CaZrPbO5 (P-1, triclinic) was studied in GGA-PBEsol, where its cell volume equals 224.7 Å³ and its number of formula units Z equals 2.
Co4Pt4Ni (I4/mmm, tetragonal) was studied in EAM (force field), where its cell volume (Z = 2) equals 226.8 Å³.
Mg2CuAlSe4 (I-42m) was studied in r²SCAN, where its cell volume equals 382.3 Å³, its number of formula units Z equals 2 and its volume per atom equals 23.89 Å³.
Within rVV10, SnTe (Cmcm) (remark: doubtful: it relaxed to a cell whose proportions differ from the given one's by over 8%) is found to have a cell volume (8 atoms) of 311.3 Å³.